{"compound": "hexagonal barium oxide", "space_group": "P6_3mc", "method": "GGA-PBEsol", "static dielectric constant ε_0": 20.9, "experimental value": "BaO (cubic): static permittivity 34 (at 1 MHz)"}
{"compound": "monoclinic ordered Cs0.5Rb0.5AlS2", "space_group": "C2", "system": "-3% uniaxial deformation along [010]", "method": "r2SCAN meta-GGA", "static dielectric constant ε_0": 7.4}
{"compound": "monoclinic ordered K0.5Na0.5CN", "space_group": "C2/c", "method": "GGA-PBEsol", "static dielectric constant ε_0": 5.8}
{"compound": "tetragonal KAgO", "space_group": "I4/mmm", "method": "r2SCAN meta-GGA", "static dielectric constant ε_0": 5.9}
{"compound": "orthorhombic HfWO4", "space_group": "Cmmm", "method": "r2SCAN+U and HSE06", "static dielectric constant ε_0": 21.8}
{"compound": "LiYF4", "space_group": "I41/a", "method": "r2SCAN meta-GGA", "static dielectric constant ε_0": 7.7}
{"compound": "monoclinic CsHTe", "space_group": "P2_1/m", "method": "GGA-PBEsol", "static dielectric constant ε_0": 6.2}
{"compound": "cubic Ba3AsCl3", "space_group": "Pm-3m", "method": "GGA-PBEsol", "remark": "doubtful", "static dielectric constant ε_0": 14.6}
{"compound": "foordite (tin niobate)", "system": "-1.2% uniaxial deformation along [100]", "method": "GGA-PBEsol", "static dielectric constant ε_0": 70.2}
{"compound": "orthorhombic Mg2CdS3", "space_group": "Fdd2", "method": "r2SCAN meta-GGA", "static dielectric constant ε_0": 7.0}
{"compound": "CuGaSeS", "space_group": "Cc", "method": "r2SCAN meta-GGA", "static dielectric constant ε_0": 10.8}
{"compound": "LaLuNSeF", "space_group": "C2/m", "method": "r2SCAN meta-GGA", "static dielectric constant ε_0": 13.4}
{"compound": "triclinic ZnScGaSeS2Te", "space_group": "P1", "method": "GGA-PBEsol", "static dielectric constant ε_0": 11.6}
{"compound": "tetragonal barium peroxide", "space_group": "I4/mmm", "method": "GGA-PBEsol", "static dielectric constant ε_0": 16.1, "experimental value": "static permittivity 10.7 (C11, at 2 MHz)"}
{"compound": "orthorhombic rubidium selenide", "space_group": "Fdd2", "method": "GGA-PBEsol", "static dielectric constant ε_0": 7.7}
{"compound": "rhombohedral platinum disulfide", "space_group": "R-3m", "method": "r2SCAN and r2SCAN+rVV10", "static dielectric constant ε_0": 13.9}